* C<sub>22</sub>H<sub>4</sub>F<sub>10</sub>N<sub>4</sub>O<sub>2</sub> in #2: r2SCAN+rVV10 shifted to the HSE06 gap static refractive index n(0) 1.90, high-frequency dielectric constant 3.62, n(589 nm) 2.03, long-wavelength refractive-index anisotropy 0.768, optical anisotropy Δn (589 nm) 1.001, direct absorption onset at α = 1 μm⁻¹ 3.35 eV
* BaZnMn<sub>2</sub>F<sub>8</sub> in #10: r2SCAN+U shifted to the HSE06 gap static refractive index n(0) 1.51, high-frequency dielectric constant 2.29, n(589 nm) 1.52, long-wavelength refractive-index anisotropy 0.027, optical anisotropy Δn (589 nm) 0.029, V<sub>d</sub> 72
* C16H24Cl2N2O4 in P-1: r2SCAN+rVV10 shifted to the HSE06 gap static refractive index n(0) 1.77, high-frequency dielectric constant 3.13, n(589 nm) 1.84, long-wavelength refractive-index anisotropy 0.362, optical anisotropy Δn (589 nm) 0.485, direct absorption onset at α = 1 μm⁻¹ 2.64 eV
* Pb<sub>5</sub>S<sub>2</sub>I<sub>6</sub> in #12: r2SCAN shifted to the HSE06 gap + SOC static refractive index n(0) 2.76, high-frequency dielectric constant 7.64, n(589 nm) 3.22, long-wavelength refractive-index anisotropy 0.152, optical anisotropy Δn (589 nm) 0.243, direct absorption onset at α = 1 μm⁻¹ 2.26 eV
* Pb<sub>2</sub>TbUS<sub>6</sub> in #146: r2SCAN+rVV10 shifted to the HSE06 gap static refractive index n(0) 2.69, high-frequency dielectric constant 7.24, n(589 nm) 2.97, long-wavelength refractive-index anisotropy 0.095, optical anisotropy Δn (589 nm) 0.136, direct absorption onset at α = 1 μm⁻¹ 2.47 eV
* C<sub>2</sub>P<sub>4</sub>O<sub>4</sub>S<sub>4</sub>F<sub>4</sub> in #13: r2SCAN+rVV10 shifted to the HSE06 gap static refractive index n(0) 1.80, high-frequency dielectric constant 3.24, n(589 nm) 1.84, long-wavelength refractive-index anisotropy 0.109, optical anisotropy Δn (589 nm) 0.126, V<sub>d</sub> 27
* NaNi<sub>2</sub>AtO<sub>6</sub> in #146: r2SCAN+U shifted to the HSE06 gap static refractive index n(0) 2.29, high-frequency dielectric constant 5.23, n(589 nm) 2.74, long-wavelength refractive-index anisotropy 0.092, optical anisotropy Δn (589 nm) 0.184, direct absorption onset at α = 1 μm⁻¹ 1.86 eV
* cubic barium calcium tungstate: r2SCAN shifted to the HSE06 gap static refractive index n(0) 2.05, high-frequency dielectric constant 4.20, n(589 nm) 2.10, V<sub>d</sub> 28, direct absorption onset at α = 1 μm⁻¹ 4.68 eV, theoretical offset of the absorption onset above the band gap 0.41 eV
* KCdSbBr<sub>6</sub> in #149: r2SCAN+rVV10 shifted to the HSE06 gap static refractive index n(0) 2.04, high-frequency dielectric constant 4.17, n(589 nm) 2.15, long-wavelength refractive-index anisotropy 0.031, optical anisotropy Δn (589 nm) 0.040, V<sub>d</sub> 13
* Fr<sub>3</sub>CoH<sub>6</sub> in #225: r2SCAN shifted to the HSE06 gap static refractive index n(0) 1.88, high-frequency dielectric constant 3.52, n(589 nm) 1.92, V<sub>d</sub> 29, direct absorption onset at α = 1 μm⁻¹ 4.33 eV, theoretical offset of the absorption onset above the band gap 0.43 eV
* Tl<sub>2</sub>MoCl<sub>6</sub> in #139: r2SCAN+U+rVV10 shifted to the HSE06 gap static refractive index n(0) 2.19, high-frequency dielectric constant 4.80, n(589 nm) 2.44, long-wavelength refractive-index anisotropy 0.133, optical anisotropy Δn (589 nm) 0.349, direct absorption onset at α = 1 μm⁻¹ 2.22 eV
* AgCuInGaTe<sub>4</sub> in #82: r2SCAN+rVV10 shifted to the HSE06 gap static refractive index n(0) 3.12, high-frequency dielectric constant 9.76, n(589 nm) 3.88, long-wavelength refractive-index anisotropy 0.035, optical anisotropy Δn (589 nm) 0.019, direct absorption onset at α = 1 μm⁻¹ 1.18 eV
* Eu2Zn(BO3)2 in C2/m: r2SCAN shifted to the HSE06 gap static refractive index n(0) 1.92, high-frequency dielectric constant 3.68, n(589 nm) 2.00, long-wavelength refractive-index anisotropy 0.098, optical anisotropy Δn (589 nm) 0.127, direct absorption onset at α = 1 μm⁻¹ 2.71 eV
* SrAgIO<sub>6</sub> in #149: r2SCAN shifted to the HSE06 gap static refractive index n(0) 2.23, high-frequency dielectric constant 4.99, n(589 nm) 2.66, long-wavelength refractive-index anisotropy 0.395, optical anisotropy Δn (589 nm) 0.735, direct absorption onset at α = 1 μm⁻¹ 2.17 eV
* NiTeI<sub>2</sub> in #11: r2SCAN+U+rVV10 shifted to the HSE06 gap static refractive index n(0) 2.92, high-frequency dielectric constant 8.52, n(589 nm) 3.39, long-wavelength refractive-index anisotropy 0.649, optical anisotropy Δn (589 nm) 1.264, direct absorption onset at α = 1 μm⁻¹ 0.88 eV
* RbNa<sub>2</sub>H<sub>3</sub> in #71: r2SCAN shifted to the HSE06 gap static refractive index n(0) 1.63, high-frequency dielectric constant 2.66, n(589 nm) 1.68, long-wavelength refractive-index anisotropy 0.018, optical anisotropy Δn (589 nm) 0.024, V<sub>d</sub> 18